According to DFT-r2SCAN, monoclinic Cs2CaMn2Te4 (No. 12) has a lattice constant a of 17.23 Å, a lattice constant b of 4.566 Å, a lattice constant c of 9.014 Å, a density of 4.578 g/cm³, a mean distance to the nearest neighbour of 3.018 Å and a β of the conventional cell of 108.7 °.

According to r²SCAN+D3(BJ), rhombohedral AlTe (aluminum monotelluride) (No. 160) has a lattice constant a of 4.078 Å, a lattice constant c of 26.04 Å, a density of 4.108 g/cm³, a mean distance to the nearest neighbour of 2.613 Å and a shortest distance from Al to another atom of 2.555 Å.

At the DFT-r2SCAN level, monoclinic ordered Sc0.375In0.125Al0.5N (No. 6) shows a lattice constant a of 7.754 Å, a lattice constant b of 3.296 Å, a lattice constant c of 7.794 Å and a β of the conventional cell of 96.65 °.

At the DFT-r2SCAN level, ScZrN2 (P4/mmm) (-1% uniaxial strain along [110]) shows a lattice constant a of 3.199 Å, a lattice constant c of 4.541 Å, a density of 5.867 g/cm³, a mean distance to the nearest neighbour of 2.249 Å, a shortest distance from N to its first shell of neighbours of 2.249 Å and a longest distance from N to its first shell of neighbours of 2.276 Å.

At the DFT-r2SCAN level, the Co_Nb defect in A15 Nb3Si (No. 223) (1/24 substitution) shows a lattice constant a of 5.073 Å, a mean distance from the doped site to its 14 nearest neighbours of 2.932 Å and a change in volume per atom of -1.489 %.

At the DFT-r2SCAN level, orthorhombic ordered In0.5Ga0.25Al0.25As (No. 25) shows a lattice constant a of 4.156 Å, a lattice constant b of 4.161 Å, a lattice constant c of 11.81 Å, a density of 5.090 g/cm³ and a mean distance to the nearest neighbour of 2.531 Å.

According to DFT-r2SCAN, tetragonal Ta8Mo (No. 139) has a lattice constant a of 9.871 Å and a lattice constant c of 3.277 Å.

At the DFT-PBEsol level, triclinic BaPdI4O12 (No. 1) shows a lattice constant a of 5.789 Å, a lattice constant b of 7.293 Å and a lattice constant c of 7.910 Å.